{"formula": "AlO2Pd", "sg": "R-3m, #166", "xc": "LDA", "cell volume (hexagonal axes, Z = 3) [Å³]": 120.6}
{"formula": "BaCr2O6Ti", "sg": "Cmcm, #63", "xc": "r2SCAN+U", "cell volume V [Å³]": 564.4, "number of atoms in the cell": 40, "volume per atom [Å³]": 14.11}
{"formula": "hexasodium disilicate (Na6Si2O7)", "sg": "P1, #1", "xc": "r2SCAN", "unit-cell volume (Z = 1) [Å³]": 200.5}
{"formula": "Ba6Au2HI3", "sg": "C2/m", "xc": "r2SCAN+rVV10", "cell volume V (24 atoms) [Å³]": 930.0}
{"formula": "CuIr3La2Zn4", "sg": "P-4m2, #115", "xc": "PBEsol", "volume of the conventional unit cell (10 atoms) [Å³]": 179.4}
{"formula": "rock salt hafnium(IV) carbide", "sg": "Fm-3m, #225", "xc": "PBE", "cell volume (Z = 4) [Å³]": 100.6}
{"formula": "Ba3O3Sr", "sg": "R3m, #160", "xc": "MACE-MPA-0 (machine-learned potential)", "cell volume V (hexagonal axes) [Å³]": 660.5, "number of formula units Z": 3, "volume per atom [Å³]": 31.45}
{"formula": "witherite (barium carbonate)", "sg": "Pnma, #62", "xc": "SCAN", "conventional cell volume [Å³]": 302.6, "number of atoms in the cell": 20}
{"formula": "rock salt tin monoarsenide", "xc": "PBEsol", "volume of the conventional unit cell [Å³]": 186.5, "number of atoms in the cell": 8}
{"formula": "Rh2ScSi2", "sg": "Fmmm, #69", "xc": "BEEF-vdW", "unit cell volume (Z = 4) [Å³]": 313.9}
{"formula": "Hf2Pd3Pt3", "sg": "Fmmm", "xc": "r2SCAN", "cell volume (Z = 4) [Å³]": 509.4}
{"formula": "Au2Ba4O8Sr", "sg": "I4/mmm, #139", "xc": "r2SCAN", "conventional cell volume [Å³]": 511.8, "number of formula units Z": 2, "volume per atom [Å³]": 17.06}
{"formula": "Ba3GeS5", "sg": "Pnma, #62", "xc": "BEEF-vdW", "unit-cell volume [Å³]": 1039, "number of atoms in the cell": 36}
{"formula": "LiBaBi", "sg": "P4/nmm", "xc": "PET-OMAD-S (machine-learned potential)", "cell volume (Z = 2) [Å³]": 189.9}
{"formula": "Al2CS", "sg": "I-42d", "xc": "SevenNet-l3i5 (machine-learned potential)", "unit cell volume (16 atoms) [Å³]": 249.2}
{"formula": "WNbRe2Te8", "sg": "Imm2", "xc": "rev-vdW-DF2", "volume of the unit cell [Å³]": 614.2, "number of atoms in the cell": 24}
{"formula": "Al3In3N8Y2", "sg": "Cmm2, #35", "xc": "r2SCAN", "volume of the conventional unit cell [Å³]": 447.5, "number of formula units Z": 2}
{"formula": "titanium(III) oxybromide (TiOBr)", "sg": "Pmmn, #59", "xc": "HSE06", "unit cell volume (6 atoms) [Å³]": 126.0}
{"formula": "O8Ru3Sr2", "sg": "C2/m, #12", "xc": "r2SCAN+rVV10", "unit-cell volume (Z = 2) [Å³]": 355.9}
{"formula": "Al3Ga2Sb5", "sg": "I-4m2, #119", "xc": "vdW-DF3-opt1", "cell volume [Å³]": 583.5, "number of formula units Z": 2}
{"formula": "Pd3PtPb4", "sg": "Pm", "xc": "PET-MAD-S 1.6 (machine-learned potential)", "cell volume V [Å³]": 170.2, "number of formula units Z": 1}
{"formula": "AgSb2Ti6", "sg": "P-62m, #189", "xc": "PET-OMAD-S (machine-learned potential)", "cell volume V [Å³]": 160.8, "number of atoms in the cell": 9}
{"formula": "Zr2TaIn", "sg": "P4/mmm", "xc": "HSE06", "cell volume V [Å³]": 85.39, "number of formula units Z": 1, "volume per atom [Å³]": 21.35}
{"formula": "AlY6Zn", "sg": "I4/mmm, #139", "xc": "r2SCAN", "unit-cell volume [Å³]": 457.4, "number of formula units Z": 2, "volume per atom [Å³]": 28.59}